Simulation summary

1. AsP3 (Pm), sheet, 1 layer: SCAN+rVV10 (remark: doubtful) surface electron affinity 3.96 eV
2. MgAl2Se4 (0001) [R-3m]/silver gallium sulfide (101) [I-42d] interface: r2SCAN+rVV10 work of separation 0.23 J/m², shortest distance across 2.89 Å, interface dipole -0.56 eV
3. K2Gd4Cu4S9 (C2/m): r2SCAN meta-GGA energy above hull 7 meV/atom, cohesive energy 4.78 eV/atom, density 5.04 g/cm³
4. ZrTi2Pd4As4 (No. 6): r2SCAN meta-GGA field gradient Vzz (Zr) -3.47 ×10²¹ V/m², field gradient's asymmetry (Zr) 0.14, quadrupole coupling size (Zr) 14.8 MHz, highest NQR line (Zr) 4.41 MHz
5. Ba2BiNbO6 (No. 148), (0001) in-plane biaxial strain of +2%: DFT (PBEsol) mean electronic relative permittivity 6.115, long-wavelength refractive index (mean over directions) 2.473, birefringence (extraordinary less ordinary index) -0.041
6. MoTeSe (No. 160): r2SCAN+rVV10 and r2SCAN (remark: signs depend on the cell's orientation) piezoelectric strain coefficient (d15) 4.9 pC/N, piezoelectric strain coefficient (d22) -5.0 pC/N, piezoelectric strain coefficient (d31) -0.6 pC/N, piezoelectric strain coefficient (d33) 10.8 pC/N
7. AgAu7Ga3 (No. 12): r2SCAN meta-GGA states at Fermi level with spin-orbit coupling 0.31 per eV per atom
8. Ni3Ir2 (No. 166): r2SCAN meta-GGA volume 12.4 Å³ per atom
9. Cs2RbAlAs2 (No. 72): r2SCAN+rVV10 shear modulus 10.1 GPa, Young's modulus 25.5 GPa, Poisson ratio 0.26, density 4.15 g/cm³, hydrostatic bulk modulus 17.3 GPa, universal anisotropy index 1.3
10. C-type Y2O3, oxygen-site vacancy paired with an yttrium-site vacancy: r2SCAN meta-GGA lowest energy found relative to the nearest pair (charge -1, 4.97 Å apart) 1.48 eV, lowest energy found relative to the nearest pair (charge -1, 5.23 Å apart) 1.07 eV
11. P63/mmc MoS2(0001) on R-3 ZnPdF6(01-12): r2SCAN+rVV10 work of separation 0.29 J/m², shortest distance across 2.77 Å, interface dipole -2.01 eV
12. Li2FeSnO4 (No. 15): r2SCAN+U shifted to the HSE06 gap refractive index at long wavelengths 1.93, electronic permittivity 3.71, refractive index at 589 nm 1.98, birefringence at long wavelengths 0.033, birefringence at 589 nm 0.044, onset of direct absorption at 1 per μm 3.25 eV
13. Li4TlBiO6 (C2): r2SCAN meta-GGA mean Bader basin volume (Li) 3.3 Å³, mean Bader basin volume (Tl) 15.0 Å³, mean Bader basin volume (Bi) 12.2 Å³, mean Bader basin volume (O) 15.0 Å³
14. MgPd4Au3 (No. 139): r2SCAN meta-GGA electrons per atom (filled shells, Pd 4d) 9.5, band centre from the Fermi level (filled shells, Pd 4d) -2.21 eV, electrons per atom (filled shells, Au 5d) 9.7, band centre from the Fermi level (filled shells, Au 5d) -4.16 eV
15. TmTl (100) [Pm-3m]/Ba4As2O (001) [I4/mmm] interface: r2SCAN+rVV10 shortest distance across 2.85 Å, interface dipole 1.69 eV
16. Ni2AsO4F (No. 14), temperature: 300: Boltzmann equation in PET-OMat, on a structure that the potential relaxed and DFT didn't share of the lattice thermal conductivity that is tunnelling between modes at 300 K by the Boltzmann equation in a learned potential 20.46 %, share of the heat-carrying phonons' scattering that is by four-phonon collisions at 300 K by the Boltzmann equation in a learned potential 5.8 %, free path beyond which half of the heat is carried at 300 K by the Boltzmann equation in a learned potential 35.8 nm, lattice thermal conductivity along a at 300 K by the Boltzmann equation in a learned potential 2.78 W/(m K), lattice thermal conductivity along b at 300 K by the Boltzmann equation in a learned potential 3.41 W/(m K), lattice thermal conductivity along c at 300 K by the Boltzmann equation in a learned potential 3.02 W/(m K)
17. La2CoCuSi4 (No. 38): MACE-MPA-0 (machine-learned potential) formation energy -0.70 eV per atom
18. Y3TiCo8 (R3m), at 5 GPa: OFR2 (remark: doubtful: the average over energy may be far from the value at the Fermi level itself, and can even change the other way) density of states within about 0.4 eV of the Fermi level 1.030 states/eV per atom
19. HfNi2Ga5 (No. 139): r2SCAN meta-GGA volume 14.3 Å³ per atom
20. Ta5Ge3C (No. 193): r2SCAN meta-GGA permittivity at 633 nm (ε1) 0.82, permittivity at 633 nm (ε2) 23
21. Mg3Ni2In2 (R-3m), (11-20) surface, 11.2 Å film: r2SCAN meta-GGA mean distance to the nearest neighbour 2.632 Å, distance between the film's outermost nuclei 9.441 Å, shortest distance between two atoms 2.489 Å
22. Zn0.933Mg0.067O (No. 186), random alloy: r2SCAN meta-GGA formation energy -1.72 eV per atom
23. rhombohedral GeTe, germanium-site scandium: r2SCAN+rVV10 with HSE06 band edges (remark: further charges may be stable) transition level above valence band (+1/0) 0.72 eV, transition level below conduction band (+1/0) 0.00 eV
24. Gd2C2Cl (No. 15): r2SCAN meta-GGA volume 18.4 Å³ per atom